DFT results

AuAg intermetallic [#164], neutral Va(Au) defect, 36-atom cell, Au-rich growth conditions by HSE06 hybrid DFT (remark: doubtful: it includes the strain energy of another functional's geometry) => formation enthalpy 0.56 eV
Mg14CuAl [P-6m2], neutral Al-on-Mg antisite (next to 12 Mg), 48-atom cell, from the pure elements by r2SCAN meta-GGA => formation enthalpy -0.06 eV
bismuth trioxide [#60], neutral He(i) defect, 40-atom cell, Bi-rich growth conditions by r2SCAN meta-GGA => formation enthalpy 0.77 eV
InGa5P2As4 [#8], neutral Va(Ga) defect (site 4 of 5), 36-site supercell, all Δμ = 0 relative to the elemental phases by DFT (PBEsol) (remark: doubtful) => formation enthalpy 3.24 eV